Calculated properties

| Compound | Symmetry | System | Method | Remark | Result |
|---|---|---|---|---|---|
| Ca4Zn2N2BiSb | P4/mmm | +3% shear strain between [001] and [110] | DFT-PBEsol | - | density of states within about 0.2 eV of the Fermi level 0.100 states/eV per atom; energy relative to the unstrained cell 3.331 meV/atom; shear stress 1.786 GPa |
| RhPt2Sn | P4/mmm | -1.2% uniaxial strain along [110] | DFT-PBEsol | - | density of states within about 0.2 eV of the Fermi level 0.634 states/eV per atom; mean Fermi velocity 3.075 10⁵ m/s; energy relative to the unstrained cell 2.219 meV/atom; uniaxial stress, positive in tension -3.845 GPa |
| Ru3Ir2Ni | P3m1 | (11-20) surface, 6.7 Å film | hybrid DFT (HSE06) | - | density of states within about 0.2 eV of the Fermi level 0.886 states/eV per atom |
| Ba2Cu3S5 | Cmmm | +2% biaxial strain in the (001) plane | WC | - | density of states within about 0.2 eV of the Fermi level 0.437 states/eV per atom; energy relative to the unstrained cell 10.07 meV/atom; mean in-plane stress, positive in tension 3.334 GPa |
| RuRhAlSi(110) | F-43m | 8.3 Å film | r2SCAN+D3(BJ) | - | density of states within about 0.2 eV of the Fermi level 0.385 states/eV per atom |
| Ta2NbRe4 | C2/m | - | vdW-DF2 | - | density of states within about 0.2 eV of the Fermi level 0.690 states/eV per atom |
| TaRuCoZn(110) | F-43m | 8.5 Å film | DFT-PBEsol | - | density of states within about 0.2 eV of the Fermi level 0.635 states/eV per atom |
| LaSc2AlN4 | R3m | on the lattice of YSc2AlN4 | rVV10 | - | density of states within about 0.2 eV of the Fermi level 0.051 states/eV per atom |
| CrRu3 | Pm-3m | on the lattice of CrCo3 | WC | - | density of states within about 0.2 eV of the Fermi level 0.820 states/eV per atom; mean Fermi velocity 5.789 10⁵ m/s; largest spin moment on one atom 0.000 μB |
| Sc3Ru2Cu | P4/mmm | on the lattice of Ti3Ru2Cu | hybrid DFT (HSE06) | - | density of states within about 0.2 eV of the Fermi level 0.464 states/eV per atom |
| RuMo5Al2 | P-4m2 | - | r2SCAN+D3(BJ)+SOC | - | density of states within about 0.2 eV of the Fermi level 0.547 states/eV per atom |
| ordered PbGe0.4Si0.6 | Imm2 | - | rev-vdW-DF2 | - | density of states within about 0.2 eV of the Fermi level 0.392 states/eV per atom |
| Hf2ZrSeTe5 | P3m1 | at 6 GPa | rVV10 | - | density of states within about 0.2 eV of the Fermi level 0.306 states/eV per atom |
| Au3Ag2 | C2/m | - | DFT-PBEsol | - | density of states within about 0.2 eV of the Fermi level 0.265 states/eV per atom |
| Co4PtNi | P6/mmm | at 6 GPa | MS-B86bl | - | density of states within about 0.2 eV of the Fermi level 0.744 states/eV per atom; spin polarisation near the Fermi level -62.99 %; largest spin moment on one atom 1.976 μB |
| CGeSi3 | C2/m | at 16 GPa | OFR2 | - | density of states within about 0.2 eV of the Fermi level 0.217 states/eV per atom |
| Y3LiNiCuAl3 | P-6 | - | MS0 | - | density of states within about 0.2 eV of the Fermi level 0.821 states/eV per atom |
| TiRhAu | C2/c | - | rev-vdW-DF2 | - | density of states within about 0.2 eV of the Fermi level 0.479 states/eV per atom |
| Ni2CuAl4 | R-3m | - | hybrid DFT (HSE06) | - | density of states within about 0.2 eV of the Fermi level 0.269 states/eV per atom |
| HfAu4Cd | C2/m | - | DFT (r2SCAN) | - | density of states within about 0.2 eV of the Fermi level 0.307 states/eV per atom; shear modulus (Hill average) 37.80 GPa; Young's modulus (Hill average) 103.6 GPa; Poisson's ratio (Hill average) 0.370; longitudinal speed of sound in a polycrystal 3.372 km/s; transverse speed of sound in a polycrystal 1.532 km/s |
| Cu4AgAl5 | P4/mmm | - | DFT (r2SCAN) | - | density of states within about 0.2 eV of the Fermi level 0.309 states/eV per atom |
| LaPd2Au | R-3m | - | SCAN | - | density of states within about 0.2 eV of the Fermi level 0.385 states/eV per atom; mean Fermi velocity 6.855 10⁵ m/s |
| HfZrAg | I4mm | (100) surface, 6.4 Å film | DFT (LDA) | - | density of states within about 0.2 eV of the Fermi level 1.346 states/eV per atom |
| MnAlB | C2/m | - | AM05 | - | density of states within about 0.2 eV of the Fermi level 0.238 states/eV per atom |
| NbVAl6 | P4/mmm | - | hybrid DFT (HSE06) | - | density of states within about 0.2 eV of the Fermi level 0.102 states/eV per atom; shear modulus (Hill average) 113.5 GPa; Young's modulus (Hill average) 265.8 GPa; elastic constant C11 261.0 GPa; elastic constant C12 97.54 GPa; elastic constant C13 50.82 GPa |
| Pb2Hg2SeTe3 | R-3m | - | r2SCAN+rVV10 | doubtful | density of states within about 0.2 eV of the Fermi level 0.216 states/eV per atom |
| CaAg4P2 | Cmmm | - | r2SCAN+D3(BJ)-ATM | - | density of states within about 0.2 eV of the Fermi level 0.238 states/eV per atom |
| Ti3Fe2Pd | P4/mmm | - | OFR2 | - | density of states within about 0.2 eV of the Fermi level 0.614 states/eV per atom |
| Fe2CoPt2Ni3 | Pmmm | -2.25% uniaxial strain along [100] | DFT-PBEsol | - | density of states within about 0.2 eV of the Fermi level 0.691 states/eV per atom; spin polarisation near the Fermi level -42.27 %; largest spin moment on one atom 2.907 μB; energy relative to the unstrained cell 3.853 meV/atom; uniaxial stress, positive in tension -4.183 GPa |
| YRhNi | Imma | - | DFT-PBEsol | - | density of states within about 0.2 eV of the Fermi level 0.875 states/eV per atom; shear modulus (Hill average) 55.98 GPa; Young's modulus (Hill average) 149.7 GPa; Drude plasma energy (mean over directions) 3.789 eV; resistivity times mean free path, ρλ (mean over directions) 11.31 10⁻¹⁶ Ω m²; Poisson's ratio (Hill average) 0.337 |
| TaAgCu4 | F-43m | on the lattice of TaRhCu4 | hybrid DFT (HSE06) | - | density of states within about 0.2 eV of the Fermi level 0.167 states/eV per atom |
| CdGaF6 | R-3 | - | DFT-PBEsol | - | density of states within about 0.2 eV of the Fermi level 1.275 states/eV per atom |